Simulation summary

## BaSr2O3 in Immm, N on O's site, site 4j at 0.5 0 0.18
r2SCAN with HSE06 band edges results
zero phonon line (hole capture at charge -1): 2.24 eV
relaxation energy (hole capture at charge -1): 0.82 eV
mean phonon energy (hole capture at charge -1): 37 meV
lower bound on the Huang Rhys factor (hole capture at charge -1): 22.0
classical barrier to nonradiative capture (hole capture at charge -1): 0.61 eV
emission peak if radiative (hole capture at charge -1): 1.41 eV

## Li2SeO4·H2O in P2_1
r2SCAN results
nearest neighbours (H–O): 0.97 Å
nearest neighbours (Se–O): 1.63 Å
nearest neighbours (Li–O): 1.91 Å

## Sr2AgCu3Sb4 in C222
r2SCAN results
density of states within about 0.4 eV of the Fermi level: 0.292 states/eV per atom

## intermetallic MgTiNi2 in P4/mmm
r2SCAN results
mean Bader basin volume (Mg): 5.8 Å³
mean Bader basin volume (Ti): 9.6 Å³
mean Bader basin volume (Ni): 19.9 Å³

## InSb2Se in C2/m
r2SCAN with spin–orbit coupling results
remark: The undoped crystal's own electrons and holes change the coefficient by 10 μV/K or more up to 10¹⁹ per cm³ at 300 K, up to 10²⁰ at 600 K and up to 10²⁰ at 900 K, and the second set's often at heavier doping and lower temperature too. Those values hang on the overlap, and on giving electrons and holes the same relaxation time. r2SCAN can close a real gap. HSE06 gives these bands a gap of 0.17 eV
undoped Seebeck coefficient (300 K): 25 μV/K
undoped Seebeck coefficient (600 K): 17 μV/K

## cobalt nickel telluride (Co3NiTe8) in R-3
vdW-DF-cx results
density of states within about 0.4 eV of the Fermi level: 0.698 states/eV per atom

## sodium lutetium zinc fluoride (NaLuZn2F8) in I422
r2SCAN results
nearest neighbours (Zn–F): 1.96 Å
nearest neighbours (Lu–F): 2.23 Å
nearest neighbours (Na–F): 2.36 Å

## DyPt2Ge2 in I4/mmm
r2SCAN results
interband ε2 (3 eV): 10
interband ε2 (5 eV): 8.7

## chromium niobium telluride (CrNbTe5) in P2_1/m
r2SCAN+rVV10 results
barrier to sliding: 3.57 meV/Å²
barrier to sliding, at the harder gap if there are two: 3.57 meV/Å²

## calcium niobium oxide (CaNbO3) in Pnma, (100) surface, 2 O termination above Ca
r2SCAN results
surface energy: 1.43 J/m2

## cesium potassium lead fluoride (CsKPbF6) in P3m1, -2% biaxial strain parallel to (0001)
PBEsol+D3 results
theoretical band gap: 3.74 eV

## intermetallic Rh2IrCu in P4/mmm
r2SCAN results
width of hyperbolic range: 0.00 eV
mean interband ε2 from 800 to 2500 nm: 99